First-principles data

| Crystal | Symmetry | Method | Result |
|---|---|---|---|
| In4Ni2Mg | R-3m | GGA-PBEsol | density of states within about 0.4 eV of the Fermi energy 0.481 states/eV per atom |
| Ru5Ta3B2 | P4/mbm | r²SCAN | second-order elastic constant C11 510 GPa; second-order elastic constant C12 210 GPa; second-order elastic constant C13 179 GPa; second-order elastic constant C33 594 GPa; second-order elastic constant C44 176 GPa; second-order elastic constant C66 169 GPa |